First-principles data

AuMnY2C in P4/mmm, tetragonal by r2SCAN + SOC -> orbital moment of Au for c-axis magnetisation -0.029 Bohr magnetons
Sr3Co4Si4 in I-43m by r2SCAN + SOC -> m_orb(Co) for M ∥ a 0.031 Bohr magnetons
NiCoLaAs2 in P4/nmm, tetragonal by r2SCAN + SOC -> orbital moment of Co for c-axis magnetisation 0.053 Bohr magnetons, orbital moment of Ni for c-axis magnetisation 0.000 Bohr magnetons, m_orb(Co) for M ∥ a 0.051 Bohr magnetons, m_orb(Ni) for M ∥ a 0.002 Bohr magnetons
CoFe3Ta2 in P6_3/mmc, hexagonal by r2SCAN + SOC -> orbital moment of Fe for c-axis magnetisation 0.046 Bohr magnetons, orbital moment of Co for c-axis magnetisation 0.149 Bohr magnetons, m_orb(Ta) for M ∥ a -0.007 Bohr magnetons, m_orb(Fe) for M ∥ a 0.071 Bohr magnetons, m_orb(Co) for M ∥ a 0.106 Bohr magnetons
Rh2CoScC in P4/mmm, tetragonal by r2SCAN + SOC -> orbital moment of Co for c-axis magnetisation 0.037 Bohr magnetons
Fe3Nb in Fm-3m, cubic by r2SCAN + SOC -> m_orb(Nb) for M ∥ a -0.013 Bohr magnetons
KNi2S2 in I4/mmm by r2SCAN + SOC -> orbital moment of Ni for c-axis magnetisation 0.087 Bohr magnetons, m_orb(Ni) for M ∥ a 0.054 Bohr magnetons
Fe2VNb in P4/mmm, tetragonal by r2SCAN + SOC -> orbital moment of V for c-axis magnetisation -0.020 Bohr magnetons, m_orb(Nb) for M ∥ a -0.007 Bohr magnetons, m_orb(V) for M ∥ a -0.024 Bohr magnetons, m_orb(Fe) for M ∥ a 0.046 Bohr magnetons
MnTiB3 in Cmcm, orthorhombic by r2SCAN + SOC -> orbital moment of Ti for c-axis magnetisation -0.003 Bohr magnetons, m_orb(Ti) for M ∥ a -0.004 Bohr magnetons
AlPtRuMn in F-43m, cubic by r2SCAN + SOC -> m_orb(Ru) for M ∥ [1 −1 1] -0.025 Bohr magnetons, m_orb(Ru) for M ∥ [110] -0.019 Bohr magnetons
Pd9NbTi2 in P4/mmm, tetragonal by r2SCAN + SOC -> orbital moment of Nb for c-axis magnetisation -0.030 Bohr magnetons, m_orb(Nb) for M ∥ a -0.025 Bohr magnetons
IrCo2Ti3 in P4/mmm, tetragonal by r2SCAN + SOC -> orbital moment of Co for c-axis magnetisation 0.042 Bohr magnetons, orbital moment of Ir for c-axis magnetisation -0.005 Bohr magnetons, m_orb(Co) for M ∥ a 0.039 Bohr magnetons
CrLiFr2F6 in P-3m1, trigonal by r2SCAN + SOC -> orbital moment of Cr for c-axis magnetisation -0.024 Bohr magnetons, m_orb(Cr) for M ∥ a -0.025 Bohr magnetons
BiMg2MnO6 in R3 by r2SCAN + SOC -> orbital moment of Bi for c-axis magnetisation 0.004 Bohr magnetons, m_orb(Bi) for M ∥ a 0.004 Bohr magnetons
SnNiCuS4 in Imma, orthorhombic by r2SCAN + SOC -> Ni orbital moment for magnetization along the b axis 0.048 Bohr magnetons
MnVP in Pnma, orthorhombic by r2SCAN + SOC -> V orbital moment for magnetization along the b axis -0.001 Bohr magnetons, orbital moment of V for c-axis magnetisation 0.004 Bohr magnetons
AlPtMn2 in I-4m2, tetragonal by r2SCAN + SOC -> Pt orbital moment for magnetization along the b axis 0.023 Bohr magnetons, m_orb(Pt) for M ∥ [1 0 0.29] 0.026 Bohr magnetons
GaMn6CrN2 in P4/mmm, tetragonal by r2SCAN + SOC -> orbital moment of N for c-axis magnetisation -0.002 Bohr magnetons, m_orb(N) for M ∥ a -0.001 Bohr magnetons
InCo2La2 in Immm, orthorhombic by r2SCAN + SOC -> orbital moment of Co for c-axis magnetisation 0.083 Bohr magnetons
AlFeSc2 in P4/mmm, tetragonal by r2SCAN + SOC -> orbital moment of Sc for c-axis magnetisation -0.002 Bohr magnetons, m_orb(Sc) for M ∥ a -0.002 Bohr magnetons
V2AuAgS4 in P-3m1, trigonal by r2SCAN + SOC -> m_orb(V) for M ∥ [0.50 1 0.35] -0.004 Bohr magnetons, m_orb(V) for M ∥ a -0.011 Bohr magnetons
TiCoNiPt in Pmmm by r2SCAN + SOC -> orbital moment of Co for c-axis magnetisation 0.054 Bohr magnetons, orbital moment of Pt for c-axis magnetisation 0.031 Bohr magnetons, Ti orbital moment for magnetization along the b axis -0.007 Bohr magnetons
VZr in P4/nmm, tetragonal by r2SCAN + SOC -> orbital moment of V for c-axis magnetisation -0.020 Bohr magnetons, m_orb(Zr) for M ∥ a 0.002 Bohr magnetons, m_orb(V) for M ∥ a -0.033 Bohr magnetons
GaV2Ti2 in C2/m, monoclinic by r2SCAN + SOC -> Ti orbital moment for magnetization along the b axis -0.011 Bohr magnetons, V orbital moment for magnetization along the b axis -0.015 Bohr magnetons
Ti2CrPt2CuAl2 in P-4m2 by r2SCAN + SOC -> m_orb(Ti) for M ∥ a 0.001 Bohr magnetons
Ti2Mn3Al in P4/mmm by r2SCAN + SOC -> orbital moment of Ti for c-axis magnetisation -0.011 Bohr magnetons
Cr4GaAuS8 in F-43m, cubic by r2SCAN + SOC -> m_orb(Cr) for M ∥ a -0.020 Bohr magnetons
Co2Fe2Y in I4/mmm, tetragonal by r2SCAN + SOC -> orbital moment of Co for c-axis magnetisation 0.065 Bohr magnetons, m_orb(Co) for M ∥ a 0.059 Bohr magnetons
FeBaC in P4/nmm, tetragonal by r2SCAN + SOC -> orbital moment of Fe for c-axis magnetisation 0.019 Bohr magnetons, m_orb(Fe) for M ∥ a 0.045 Bohr magnetons
Ga2Ni2Mn in P-3m1, trigonal by r2SCAN + SOC -> orbital moment of Ni for c-axis magnetisation 0.005 Bohr magnetons, m_orb(Ni) for M ∥ a 0.006 Bohr magnetons
TiAg2F7 in C2/c, monoclinic by r2SCAN + SOC -> m_orb(Ag) for M ∥ [4 0 −1] 0.022 Bohr magnetons, Ag orbital moment for magnetization along the b axis 0.083 Bohr magnetons
IrRh9Co2 in P4/mmm, tetragonal by r2SCAN + SOC -> orbital moment of Co for c-axis magnetisation 0.067 Bohr magnetons, m_orb(Co) for M ∥ a 0.076 Bohr magnetons